Formula & Symmetry & Method & Result \\
\hline
Sn$_{3}$GaIn$_{2}$Zn$_{2}$Sr$_{2}$ & C2, No. 5 & PBEsol & unit-cell volume (20 atoms) 506.0 Å³ \\
Zn$_{5}$Cd$_{3}$S$_{6}$Se$_{2}$ & P3m1, No. 156 & PET-MAD-S 1.6 (machine-learned potential) & unit-cell volume 358.8 Å³; number of formula units Z 1 \\
BaTi4O9 & Pmmn & r2SCAN & unit-cell volume 348.9 Å³; number of formula units Z 2; volume per atom 12.46 Å³ \\
Pb3O4 & P42/mbc & revPBE+D3 & unit-cell volume (28 atoms) 529.2 Å³; volume per atom 18.90 Å³ \\
G-phase Ni$_{16}$Mg$_{6}$Si$_{7}$ & - & r2SCAN & unit-cell volume 1407 Å³; number of formula units Z 4; volume per atom 12.13 Å³ \\
SnNaF$_{2}$Cl & P2$_{1}$/m, No. 11 & r2SCAN & unit-cell volume (10 atoms) 189.6 Å³; volume per atom 18.96 Å³ \\
WCe$_{2}$C$_{2}$ & P4$_{2}$/mnm, No. 136 & r2SCAN & unit-cell volume (Z = 4) 335.8 Å³ \\
NaIrPtP2 & P3121 & PBE & unit-cell volume 278.4 Å³; number of atoms in the cell 15 \\